First-principles data

According to LAK, alpha-PbO2-type SnO2 [Pbcn] (-1.2% uniaxial strain along [001]) has a strong-absorption edge at α = 10 × 10⁴ cm⁻¹ of 4.588 eV, a R(589 nm) of 10.48 %, a refractive index n (λ = 589 nm) of 1.958, an imaginary refractive index (589 nm) of 0.000, a refractive index n (λ = 193 nm) of 2.168 and an imaginary refractive index (193 nm) of 0.425. As measured, unstrained SnO2 (P42/mnm) has a refractive index of 1.997 (at 589 nm).

At the DFT-r2SCAN level, a LaCu2/InAs (100) Schottky contact shows a specific interfacial energy of -1.17 J m-2.